First-principles data

Calculations on MnPd$_4$Au$_4$ (I4/mmm, no. 139) with r2SCAN yield a ρλ product along the least favorable axis of 12.3 ×10⁻¹⁶ Ω m² and a current spin polarisation P of 15 %.